Computed values

compound  symmetry  case  theory  remark  result
Fm-3m Al(110)/Cmce LaOS(110), lattice match 2  -  -  r²SCAN+rVV10 with HSE06 band edges  this method failed a lab check: a barrier's change between two metals on one substrate  electron barrier 2.38 eV; hole barrier 0.136 eV
BaCa4Se5  C2/m, No. 12  mobile holes (h⁺)  r²SCAN + SOC  -  highest power factor over relaxation time (300 K) 6.1 ×10¹⁰ W/(m K² s); highest power factor over relaxation time (600 K) 16 ×10¹⁰ W/(m K² s); highest power factor over relaxation time (900 K) 26 ×10¹⁰ W/(m K² s)
ScNiRuZn  Pmmm, No. 47  -  r2SCAN meta-GGA  -  field gradient Vzz (Zn) -3.11 ×10²¹ V/m²; field gradient's asymmetry (Zn) 0.86; quadrupole coupling size (Zn) 9.18 MHz; highest NQR line (Zn) 2.49 MHz
CuAg2Au8  C2/m, No. 12  -  r2SCAN meta-GGA  -  unscreened plasma energy of free electrons 7.87 eV; least unscreened plasma energy over polarisations 7.62 eV; plasmonic quality −ε1/ε2 at 633 nm 3.4; sunlight absorbed by an opaque piece 20 %; daylight through a 10 nm film 54 %; width of hyperbolic range 0.00 eV
Ag2SiS3  Cc, No. 9  mobile holes (h⁺)  HSE06 + SOC  -  Seebeck coefficient at 300 K (doping 1e+18 per cm³) 704 μV/K; Seebeck coefficient at 300 K (doping 1e+19 per cm³) 506 μV/K; Seebeck coefficient at 300 K (doping 1e+20 per cm³) 312 μV/K; Seebeck coefficient at 300 K (doping 1e+21 per cm³) 137 μV/K
Pt7Ga  Fm-3m, No. 225  on the lattice of Rh7Ga  PBEsol+SOC  doubtful  density of states within about 0.2 eV of the Fermi level 0.967 states/eV per atom
CaGe2O5  Pbam  -  r2SCAN meta-GGA  -  specific heat at 300 K 0.548 J/(g K)
Ca2Zn3Se3TeS  Cm  -  HSE06 hybrid DFT  -  energy of formation -1.22 eV/atom
Ra2SH2  I4/mmm, No. 139  -  LAK  -  mean electron mass 0.39 m_e
tetragonal lanthanum oxychloride  -  conduction electrons  r²SCAN + SOC  -  Seebeck coefficient at 300 K (doping 1e+18 per cm³) -467 μV/K; Seebeck coefficient at 300 K (doping 1e+19 per cm³) -273 μV/K; Seebeck coefficient at 300 K (doping 1e+20 per cm³) -106 μV/K; Seebeck coefficient at 300 K (doping 1e+21 per cm³) -25 μV/K
Ba2Sr4Bi3F2  I4/mmm, No. 139  -  r²SCAN+rVV10  -  field gradient Vzz (Ba) 2.92 ×10²¹ V/m²; field gradient's asymmetry (Ba) 0.00; quadrupole coupling size (Ba) 16.7 MHz; highest NQR line (Ba) 8.34 MHz; field gradient Vzz (Sr) 3.76 ×10²¹ V/m²; field gradient's asymmetry (Sr) 0.23
Sc2GaAl2N5  I-4m2, No. 119  on the lattice of In2GaAl2N5  HSE06 hybrid DFT  -  calculated smallest direct gap 3.617 eV